First-principles data

Ca2MgO3 in P-3m1; r2SCAN; Mg–O nearest-neighbor distance 2.22 Å; Ca–O nearest-neighbor distance 2.35 Å
OsMnSb2O6 in P2_1/c; r2SCAN+U; distance to the convex hull 277 meV atom⁻¹; calculated density 7.79 g/cm3; DFT+SOC formation energy -1.331 eV per atom